DFT results

Compound  Space group  Functional  Volume of the unit cell [Å³]  Number of formula units Z
In$_2$Te (indium telluride)  Cmcm, #63  hybrid DFT (HSE06)  373.2  4